Computed values

Ni3Si2O5(OH)4 (space group P31m) was studied in DFT (r2SCAN), where its sliding energy barrier equals 2.22 meV/Å² and its barrier height for layer gliding (at the higher-barrier gap where there are two) equals 2.22 meV/Å².

SiTe2 (space group P63mc) was studied in r2SCAN+D4, where its sliding energy barrier equals 1.20 meV/Å² and its barrier height for layer gliding (at the higher-barrier gap where there are two) equals 1.20 meV/Å².